Simulation summary

Formula; Symmetry; System; Theory; Remark; Surface electron affinity [eV]
GaIn4AsSb4 (11-20) surface; R3m; 6.7-Å-thick slab; HSEsol; doubtful: this k-mesh is coarse for a metal; 4.35
ZrBaSiO5 (100) surface; C2/c; top layer O, then O and BaZrSiO, from the bulk band edges; HSE06 hybrid DFT; -; 1.28
barium lanthanum sulfide BaLa2S4; Pnma; (100)-oriented surface, top layer Ba, then S, from the bulk band edges; r2SCAN+rVV10; -; 2.29
Cu2ZnSiTe2Se2; Fmm2; (010) surface, ending in half a plane of Cu2Te2 over ZnSiSe2, from the bulk band edges; r2SCAN meta-GGA; -; 4.59
hafnium zirconium oxide Hf3ZrO8; P-1; (10-2)-oriented surface, top layer 4 O, then 2 O, from the bulk band edges; HSE06 hybrid DFT; -; 1.43
HfMo2O8; P-3m1; sheet, 2 layers; rev-vdW-DF2; -; 5.70
ScAl(BO3)2; R-3; (2-1-16) surface, ending in O over B, O, O, O, ScAl and O, from the bulk band edges; r2SCAN meta-GGA; -; 2.55
Al3Ga2As4Sb (010) surface; Imm2; 8.2-Å-thick slab; DFT (PBEsol); -; 4.20
MgSrBaAsP (100) surface; Cmc2_1; top layer MgSrBaAsP, then MgSrBaAsP, from the bulk band edges; r2SCAN+rVV10; -; 2.56
cadmium mercury zinc telluride CdHg3ZnTe5; Imm2; (100)-oriented surface, 6.8-Å-thick slab; r2SCAN meta-GGA; -; 4.01
calcium manganese tungsten oxide Ca2MnWO6; P2_1/c; (010)-oriented surface, top layer O, then O, from the bulk band edges; HSE06 hybrid DFT; -; 3.03
Ge; P43212; (100) surface, 8.9 Å film, hydrogen-capped; LAK; -; 3.51
BiMg2VO6; Cmcm; (110) surface, ending in MgO over 2 O, from the bulk band edges; HSE06 hybrid DFT; -; 2.52
GeP (germanium phosphide); R-3m; ultrathin sheet, N = 2 layers; r2SCAN meta-GGA; -; 4.64
MgMnC2O6 (10-11) surface; R-3; top layer a half layer of MgO2, then CO, from the bulk band edges; r2SCAN+U; -; 1.60
InSbSe3; P3m1; sheet, 1 layer; r2SCAN+D3(BJ); doubtful; 4.44